First-principles data

[r2SCAN+rVV10] Ag2ZnGeTe4 (I-42m): states at Fermi level with spin-orbit coupling = 0.04 per eV per atom
[r2SCAN] Sc6Mg2Fe (Amm2): nearest neighbours (Sc–Fe) = 2.64 Å, nearest neighbours (Sc–Mg) = 3.13 Å
[DSH+SOC] NaAcSbH (P-6m2), +1% uniaxial deformation along [0001]: calculated band gap = 1.36 eV
[PBEsol] Ta5Rh (Cmmm), +3% uniaxial deformation along [100]: volume = 17.0 Å³ per atom